First-principles data

Ca4MnFe3Si10O30 (P1) / r2SCAN+U / energy above the hull (EAH): 59 meV atom⁻¹ / mass density: 3.42 g/cm3
Ba2IrNiO6 (Fm-3m) / r2SCAN+U / energy above the hull (EAH): 0.0 meV atom⁻¹ / mass density: 7.90 g/cm3 / E_form (SOC): -2.009 eV/atom